First-principles data

crystal & space group & functional & result \\
\hline
B2 OsTi & No. 221 & r2SCAN+rVV10 & volume of the unit cell 29.00 Å³; number of atoms in the cell 2; volume per atom 14.50 Å³ \\
Sc$_{2}$Lu$_{2}$S$_{4}$Br$_{3}$Cl & No. 42 & r2SCAN+D3(BJ) & volume of the unit cell 1247 Å³; number of formula units Z 4 \\
copper aluminum ditelluride (CuAlTe$_{2}$) & No. 38 & PBE+D3(BJ) & volume of the unit cell 192.0 Å³; number of formula units Z 2 \\
IrScS$_{3}$ & No. 2 & r2SCAN+rVV10 & volume of the unit cell 574.2 Å³; number of atoms in the cell 30 \\
MgAu2Ga & Fm-3m & WC & volume of the unit cell 273.5 Å³; number of atoms in the cell 16 \\
KSc9Zr4O2 & P-6m2 & r²SCAN & volume of the unit cell 347.8 Å³; number of formula units Z 1 \\
Al$_{2}$Ga$_{2}$Co$_{3}$ & No. 166 & GGA-PBEsol & volume of the unit cell (hexagonal axes, 21 atoms) 265.2 Å³ \\
Al$_{2}$ZnZr & No. 139 & r²SCAN & volume of the unit cell (32 atoms) 534.7 Å³; volume per atom 16.71 Å³ \\
tin nitride (Sn$_{3}$N$_{4}$) & No. 220 & GGA-PBEsol & volume of the unit cell (Z = 4) 409.4 Å³ \\
NiFe & No. 166 & MACE-MPA-0 (machine-learned potential) & volume of the unit cell (hexagonal axes) 68.58 Å³; number of atoms in the cell 6 \\
Ba2SrI6 & P-62m & vdW-DF-cx & volume of the unit cell (9 atoms) 351.6 Å³; volume per atom 39.07 Å³ \\
MnReGe$_{3}$ & No. 116 & r²SCAN & volume of the unit cell 312.0 Å³; number of formula units Z 4; volume per atom 15.60 Å³ \\
LiOH·2H$_{2}$O & No. 40 & r2SCAN+rVV10 & volume of the unit cell (36 atoms) 276.8 Å³; volume per atom 7.690 Å³ \\
manganese monosilicide (MnSi) & No. 221 & HSE & volume of the unit cell (Z = 1) 20.73 Å³ \\
Cd$_{4}$Mg$_{12}$Se$_{15}$ & No. 217 & r²SCAN & volume of the unit cell (62 atoms) 1622 Å³; volume per atom 26.16 Å³ \\
W$_{2}$TiHfSi$_{4}$ & No. 47 & r²SCAN & volume of the unit cell 119.7 Å³; number of atoms in the cell 8 \\